Simulation summary

Compound & Symmetry & Theory & Remark & Result \\
\hline
LaAgSeS & #156 & hybrid DFT (HSE06) & - & volume of the conventional unit cell 329.6 Å³; number of atoms in the cell 12 \\
Ba$_3$Fe$_2$CuO$_8$ & #47 & PET-OMat-S (machine-learned potential) & - & unit-cell volume 196.0 Å³; number of atoms in the cell 14 \\
BaVO$_2$H & #123 & DFT (PBEsol) & - & unit cell volume (5 atoms) 60.49 Å³ \\
Hf$_3$IrPdIn$_3$ & #174 & DFT (PBEsol) & - & unit cell volume (8 atoms) 155.9 Å³ \\
Li$_2$TaBiO$_6$ & #146 & r2SCAN+rVV10 & - & unit-cell volume (hexagonal axes, 30 atoms) 325.9 Å³ \\
ScP & #194 & DFT (PBEsol) & - & cell volume 75.15 Å³; number of formula units Z 2; volume per atom 18.79 Å³ \\
K2CaMgAs2 & P-4m2 & r2SCAN+rVV10 & - & volume of the conventional unit cell 176.6 Å³; number of atoms in the cell 6; volume per atom 29.43 Å³ \\
SnSi$_4$Ge$_5$ & #44 & DFT (PBEsol) & - & unit cell volume 452.4 Å³; number of formula units Z 2 \\
ZnAl2 & P-3m1 & r2SCAN+D4 & - & conventional cell volume 45.99 Å³; number of atoms in the cell 3 \\
ScHfCo$_2$ & #221 & DFT (PBE) & - & conventional cell volume (Z = 4) 250.1 Å³ \\
Cs$_3$K$_3$TeS$_2$Se$_3$ & #146 & SevenNet-0 (machine-learned potential) & - & unit cell volume (hexagonal axes, Z = 3) 1456 Å³; volume per atom 40.44 Å³ \\
C3H5AuClN & P21/m & HSE06+D3 & - & cell volume V 284.3 Å³; number of formula units Z 2; volume per atom 12.92 Å³ \\
ThRu2B2 & Fddd & DFT (r2SCAN) & - & cell volume 594.8 Å³; number of atoms in the cell 40; volume per atom 14.87 Å³ \\
TiS$_2$ & #186 & rev-vdW-DF2 & - & unit-cell volume 115.2 Å³; number of atoms in the cell 6 \\
NaCaP & #216 & r2SCAN+rVV10 & - & unit cell volume 305.8 Å³; number of atoms in the cell 12 \\
HfZr$_2$TiO$_8$ & #4 & r2SCAN+rVV10 & - & conventional cell volume 267.8 Å³; number of atoms in the cell 24 \\
MgSn$_2$O$_3$ & #156 & OFR2 & - & unit cell volume (12 atoms) 209.7 Å³ \\
MnCaSe$_2$ & #166 & DFT-LDA & not the ground state & volume of the conventional unit cell (hexagonal axes) 257.6 Å³; number of formula units Z 3; volume per atom 21.47 Å³ \\
NbSn2TeS3Se2 & Cm & rVV10 & - & unit cell volume (18 atoms) 469.8 Å³ \\
Na$_2$CuSi$_2$O$_6$ & #14 & SevenNet-0 (machine-learned potential) & - & conventional cell volume (Z = 2) 296.2 Å³ \\
hexagonal TiB$_2$ & - & DFT (r2SCAN) & - & volume of the unit cell (3 atoms) 25.53 Å³ \\
Na$_5$Li$_3$Fe$_2$O$_{10}$ & #2 & r2SCAN+U & - & unit cell volume 202.6 Å³; number of formula units Z 1 \\
Cs$_3$Pa$_2$O$_5$F$_2$ & #139 & DFT (r2SCAN) & - & cell volume V 483.4 Å³; number of formula units Z 2 \\
LiLuSeS & #1 & PET-MAD-S 1.6 (machine-learned potential) & - & cell volume V 247.9 Å³; number of formula units Z 3 \\